formula  symmetry  theory  average volume per atom [Å³ per atom]
La5Sn2Sb2  Cmce  r2SCAN+rVV10  33.0
Ca2La2In2N  I4_1/amd  DFT (r2SCAN)  26.3